r2SCAN meta-GGA gives trigonal FeGa₃N₄ [P3m1] a ΔEf of -0.49 eV atom⁻¹.
BEEF-vdW predicts that the point defect Mn(Te) in hexagonal gallium telluride (substitution level 1/16) has a ΔE_sub of 2.95 eV.
r2SCAN meta-GGA gives hexagonal MgGa₂P₂ [P6₃/mmc] a modulus of rigidity (G) of 49.3 GPa, a modulus of elasticity of 122 GPa, a Poisson's ratio σ of 0.24, a crystal density of 3.90 g/cc, a bulk modulus of 76.7 GPa and an elastic anisotropy index Aᵁ of 0.20.
HSE06 with spin–orbit coupling gives holes in SrH2 [P63/mmc] a 600 K Seebeck coefficient when doped to 1e+18 carriers per cubic centimeter of 500 μV K⁻¹, a 600 K Seebeck coefficient when doped to 1e+19 carriers per cubic centimeter of 304 μV K⁻¹ and a 600 K Seebeck coefficient when doped to 1e+20 carriers per cubic centimeter of 124 μV K⁻¹.
r2SCAN meta-GGA predicts that monoclinic KNiCl₃ (potassium nickel trichloride) [C2/m] (remark: doubtful: the gap is so narrow that the bands may be inverted) has a directionally averaged hole effective mass (harmonic mean) of 2.564 m₀.
evGW0@PBEsol gives orthorhombic AlHI [Immm] (lattice parameters set to InHI values) a calculated lowest direct band-gap energy E_dir of 2.560 eV.
r2SCAN meta-GGA gives orthorhombic Li₂Si₂O₅ (lithium disilicate) [Ccc2] (temperature: 300 K) a median phonon MFP for thermal transport of 77 nm, a median group speed of heat-conducting phonon modes of 4.1 km s⁻¹ and a median heat-carrier lifetime of 15 ps.
r2SCAN+U predicts that monoclinic CsFeP₂O₇ (cesium iron pyrophosphate) [P2₁/c] has a mean Cs Bader volume of 33.7 Å3, a mean Fe Bader volume of 7.5 Å3, a mean P Bader volume of 2.8 Å3 and a mean O Bader volume of 15.5 Å3.
r2SCAN meta-GGA predicts that LaY2Ni [Pnma] has a B0 of 46 GPa.
r2SCAN shifted to the HSE06 gap gives MgHfO3 [Pnma] a static index of refraction (electronic only) of 1.95, a high-frequency relative permittivity of 3.81, a 589 nm refractive index of 1.98, a birefringence in the long-wavelength limit of 0.028, a birefringence (λ = 589 nm) of 0.030 and an Abbe number (νd) of 45.
DSH predicts that Zn4SeTe2S [Cm] (+0.8% uniaxial strain along [001]) has a calculated VBM–CBM gap of 2.09 eV.
r2SCAN+rVV10 shifted to the HSE06 gap gives triclinic C₁₇H₁₄FeO₃ [P-1] a refractive index n at 22° from [100] (λ = 589 nm) of 1.78, a n(589 nm) at 32° from the b axis of 1.96 and a refractive index at 27° from [001] at a wavelength of 589 nm of 2.39.
HSE06 with spin–orbit coupling gives orthorhombic Ba₂MgP₂ [Cmc2₁] an intrinsic a-axis conductivity normalised by the relaxation time τ at 900 K of 0.00062 ×10¹⁸ per Ω m s, an undoped electrical conductivity over relaxation time along the b axis at 900 K of 0.00017 ×10¹⁸ per Ω m s and a conductivity-to-relaxation-time ratio (undoped, c direction, 900 K) of 0.00024 ×10¹⁸ per Ω m s.
r2SCAN+rVV10 shifted to the HSE06 gap gives orthorhombic C₁₀H₁₀AgClN₄O₄S [P2₁2₁2] a static index of refraction (electronic only) of 1.78, a high-frequency relative permittivity of 3.18, a 589 nm refractive index of 1.82, a birefringence in the long-wavelength limit of 0.083, a birefringence (λ = 589 nm) of 0.087 and an Abbe number (νd) of 25.
r2SCAN meta-GGA gives monoclinic ZrTiGeSi₃ [C2] (uniaxially strained by +1.2% along [001]) a density of states within about 0.2 eV of the Fermi energy of 0.341 states/eV per atom, an E_strain of 1.946 meV/atom and a stress along the uniaxial loading direction (positive for tension) of 3.316 GPa.
r2SCAN meta-GGA gives orthorhombic Ti₃SiC [Cmcm] a real permittivity ε′ at 633 nm of 4.5 and an imaginary part of the dielectric constant at a wavelength of 633 nm of 17.